First-principles data

Compound  Symmetry  Functional  Result
O4SiTi  Cmmm, orthorhombic  PBEsol  unit cell volume (12 atoms) 109.4 Å³
Lu6MnAs2  P-62m  PET-OMat-S (machine-learned potential)  unit cell volume 209.1 Å³; number of atoms in the cell 9
Cd6S5Te  Cm, monoclinic  r2SCAN  unit cell volume 644.8 Å³; number of atoms in the cell 24
AlNSc2V  P4/mmm, tetragonal  MACE-MPA-0 (machine-learned potential)  unit cell volume 77.60 Å³; number of atoms in the cell 5
Al2O5Ta  P1, triclinic  r2SCAN  unit cell volume (48 atoms) 460.8 Å³
La2PbI2  R-3m  r2SCAN+D3(BJ)  unit cell volume (hexagonal axes, Z = 3) 610.1 Å³
FISr  R-3m, rhombohedral  rev-vdW-DF2  unit cell volume (hexagonal axes, Z = 6) 526.1 Å³
C2CsCu  P4_2/mmc, tetragonal  r2SCAN  unit cell volume (Z = 2) 223.8 Å³
ordered Mg0.5Zn0.5Se  P3m1, trigonal  r2SCAN  unit cell volume (8 atoms) 195.8 Å³
Al12Hf4Sc3Zr  P1, triclinic  PBEsol  unit cell volume 364.0 Å³; number of formula units Z 1
Tl2MoO2S2  C2/c  PBEsol  unit cell volume 652.4 Å³; number of atoms in the cell 28
IrRhAu4Zn10  Cmmm  PET-OMAD-S (machine-learned potential)  unit cell volume 458.8 Å³; number of atoms in the cell 32
AsBa24Bi15O64  R3m, rhombohedral  r2SCAN  unit cell volume (hexagonal axes, 312 atoms) 5735 Å³; volume per atom 18.38 Å³
AgF2  Pbcn, orthorhombic  r2SCAN  unit cell volume (Z = 8) 331.6 Å³; volume per atom 13.82 Å³
BIn3N4  Cmc2_1, orthorhombic  LDA  unit cell volume (Z = 4) 389.2 Å³
Ag2BiHg6O12Sb  R-3, rhombohedral  PBEsol  unit cell volume (hexagonal axes, 66 atoms) 1029 Å³